First-principles data

When MnHf(AsO4)2 [I-4m2] is calculated with r2SCAN+U, the average on-site IFC (Mn) is 132 N/m, the average on-site IFC (Hf) is 330 N/m, the average on-site IFC (As) is 790 N/m and the average on-site IFC (O) is 275 N/m.
When MnPtSnO6 (manganese platinum tin oxide) [P4_2nm] is calculated with r2SCAN+U, the 5p orbital population per Sn atom (occupied states) is 0.8, the VBM-referenced center of mass of the occupied Sn 5p partial DOS is -5.18 eV, the 2p orbital population per O atom (occupied states) is 5.0 and the VBM-referenced center of mass of the occupied O 2p partial DOS is -3.76 eV.
We ran r2SCAN+rVV10 on C5H9Br4FeN2 [P2_1] and found that its mean Fe spin moment together with the spin it induces in its surroundings is 5 μB.
We ran HSE06 hybrid DFT on Cu3MgScSe4 (copper magnesium scandium selenide) [P-43m] and found that its computed smallest valence-to-conduction band separation at the same k-point is 2.42 eV and its computed E_g^SOC is 2.40 eV.
When Ga2AlAs3 (gallium aluminum arsenide) [I-4m2] (+2.4% biaxial strain in the (001) plane) is calculated with r2SCAN meta-GGA, the lowest optical phonon frequency at Γ (imaginary shown as negative) is 84.06 cm-1.
We ran LDA+U on lithium hexafluoroplumbate (Li2PbF6) [P-31m] and found that its mean atomic volume is 11 Å3/atom.
When Sn(Bi) in tetradymite (Bi2Te2S) [R-3m] (in the growth that favours it most) is calculated with r2SCAN+rVV10 with HSE06 band edges (remark: further charges may be stable), the defect formation energy at the valence band maximum (q = +1) is 0.04 eV, the defect formation energy at the valence band maximum (q = 0) is 0.51 eV and the defect formation energy at the valence band maximum (q = -1) is 0.82 eV.
When electrons in Na2GeS3 [P21/c] is calculated with HSE06 with spin–orbit coupling, the maximum PF/τ at room temperature with a Seebeck coefficient of at least 100 μV/K in magnitude is 2.9 ×10¹⁰ W/(m K² s).
When titanium niobium oxide (TiNb2O7) [Cm] is calculated with r2SCAN meta-GGA, the b-axis hole mass m_h,b is 4.9 m_0.
We ran r2SCAN+rVV10 on C9H12Cl2N4 [P-1] and found that its bulk elastic modulus is 14 GPa.
We ran r2SCAN+rVV10 on CsCuS4 (cesium copper sulfide) [P-1] and found that its energy above the convex hull is 15 meV per atom, its atomization energy per atom is 3.41 eV per atom and its crystallographic density D_x is 3.47 g/cm3.
When Zr3O [R32] is calculated with r2SCAN meta-GGA, the resistivity ρ_a at room temperature is 150 uOhm cm and the electrical resistivity along the c axis at room temperature is 64 uOhm cm.
We ran r2SCAN+U+rVV10 on Cs3V2Br9 (cesium vanadium bromide) [P6_3/mmc] (at 300 K) and found that its phonon frequency below which 50% of the heat is carried for a grain size of 100 nm is 26 cm-1 and its phonon frequency below which 90% of the heat is carried for a grain size of 100 nm is 64 cm-1.
When C10H16CdN6NiO2 [C2/c] is calculated with r2SCAN+rVV10 shifted to the HSE06 gap, the direct absorption onset at α = 1 μm⁻¹ is 5.23 eV, the computed energy difference ΔE (absorption onset minus band gap) is 0.00 eV, the direct absorption onset at α = 10 μm⁻¹ is 5.26 eV, the α at 589 nm (direct transitions only) is 0.00 per μm and the ideal solar cell efficiency η (thickness L = 0.5 μm, direct absorption) is 0.0 %.
When ScHfAu2Ga2 intermetallic [P-6m2] is calculated with r2SCAN meta-GGA, the plasma energy is 3.47 eV, the rms band velocity at the Fermi level is 4.08 ×10⁵ m/s, the product of electrical resistivity ρ and carrier mean free path λ is 19.3 ×10⁻¹⁶ Ω m², the lowest plasma frequency ω_p is 3.13 eV, the largest principal value of ω_p is 4.05 eV and the ρ_0λ along the best axis is 13.2 ×10⁻¹⁶ Ω m².
When RhPtSn2 [P-3m1] is calculated with r2SCAN meta-GGA, the interband ε_2 at 0.5 eV is 7.1, the interband ε_2 at 0.75 eV is 5.4, the interband ε_2 at 1 eV is 11, the interband ε_2 at 1.25 eV is 25, the interband ε_2 at 1.5 eV is 19 and the interband ε_2 at 2 eV is 9.6.